At the HSE06 level, ordered Ta0.5Nb0.5Pt7 (No. 2) shows a unit-cell volume (16 atoms) of 245.1 Å³.